Simulation summary

## orthorhombic Zn₃Ba₄Ge in Pmm2
r2SCAN results
electronic density of states at the Fermi level N(E_F): 0.71 per eV per atom

## orthorhombic dicobalt nitride in Pnnm
r2SCAN results
highest magnetic moment on any atom: 1.10 μB
volume magnetization μ_0M: 0.00 T
magnitude of the spin polarization at the Fermi level: 0.00 %
magnetic energy difference ΔE = E_other − E_FM (lowest-energy other order): -28.3 meV per magnetic atom

## orthorhombic CuGd₂CsSeS₃ in Cmcm
r2SCAN+rVV10 results
principal EFG component V_zz at the Se site: -4.09 ×10²¹ V/m²
EFG asymmetry parameter η at the Se site: 0.46

## Ca2Pd2Ag in Immm, (011) surface, ending in half a plane of Ag over Pd
r2SCAN results
work function: 3.6 eV

## monoclinic CaSrBaLi₄Si₂N₆ in C2
r2SCAN results
calculated bandgap energy: 2.5 eV

## monoclinic RhCo₂Zr₈ in C2/m
r2SCAN results
electronic density of states at the Fermi level N(E_F): 0.65 per eV per atom

## cubic ZnCu₄Ti in F4̄3m
r2SCAN results
real part of the dielectric function at 633 nm: -3.6
absorptive part ε_2 of the complex permittivity for 633 nm light: 24

## monoclinic IrInSe₃ in C2
r2SCAN+rVV10 results
cell volume per atom: 24 A^3/atom